When Sr3Cr2O8 (C2) (double counting: following, kelvin: 600) is calculated with PBEsol+DMFT at 600 K, paramagnetic, the calculated energy gap of the paramagnetic state from dynamical mean-field theory is 0.0 eV, the mass renormalisation factor within DMFT is 2.2, the Sommerfeld constant per formula unit calculated within DMFT is 80.8 mJ/(mol K²), the largest screened local moment along one axis from paramagnetic DMFT is 0.9 μ_B and the largest equal-time local moment along one axis in DMFT is 1.79 μ_B.

When YCrO3 (R3c) (double counting: following, kelvin: 600) is calculated with PBEsol+DMFT at 600 K, paramagnetic, the calculated energy gap of the paramagnetic state from dynamical mean-field theory is 2.6 eV, the largest screened local moment along one axis from paramagnetic DMFT is 2.9 μ_B and the largest equal-time local moment along one axis in DMFT is 3.03 μ_B.

We ran PBEsol+DMFT at 600 K, paramagnetic on LaCrO3 (R-3c) (double counting: following, kelvin: 600) and found that its calculated energy gap of the paramagnetic state from dynamical mean-field theory is 2.6 eV, its largest screened local moment along one axis from paramagnetic DMFT is 2.9 μ_B and its largest equal-time local moment along one axis in DMFT is 3.02 μ_B. In experiments on LaCrO3 (Pnma), the band gap is 3.21 eV (powder).

We ran PBEsol+DMFT at 600 K, paramagnetic on LiMgCrF6 (P4_2nm) (double counting: following, kelvin: 600) and found that its calculated energy gap of the paramagnetic state from dynamical mean-field theory is 4.3 eV, its largest screened local moment along one axis from paramagnetic DMFT is 2.9 μ_B and its largest equal-time local moment along one axis in DMFT is 3.02 μ_B.